Simulation summary

At the GGA-PBEsol level, Cd₃Sn₃Bi₂AsSb₃ in Cm, #8 shows a unit cell volume (24 atoms) of 817.9 Å³ and a volume per atom of 34.08 Å³.
At the SOGGA level, Co₄P₄TeSe₃ in Pc, #7 shows a cell volume of 349.8 Å³ and a number of atoms in the cell of 24.
At the r2SCAN+D3(BJ) level, InGa2Se3 in C2/m shows a cell volume V of 630.1 Å³ and a number of atoms in the cell of 24.
At the r2SCAN meta-GGA level, ScPd₂Ag in P4/mmm, #123 shows a unit cell volume (4 atoms) of 64.96 Å³ and a volume per atom of 16.24 Å³.
At the r2SCAN meta-GGA level, MgSc₂SiSe₆ in R3̄, #148 shows a cell volume (hexagonal axes) of 683.9 Å³ and a number of atoms in the cell of 30.
According to PET-OMat-S (machine-learned potential), Ni₂HfTiO₆ in R3, #146 has a unit cell volume (hexagonal axes) of 327.8 Å³ and a number of formula units Z of 3.
At the r2SCAN+rVV10 level, Cs2KTlBi2 in Ibam shows a unit-cell volume of 1077 Å³ and a number of atoms in the cell of 24.
According to r2SCAN+rVV10, SrBe(AsO4)F in Cc has a volume of the conventional unit cell (Z = 4) of 389.8 Å³.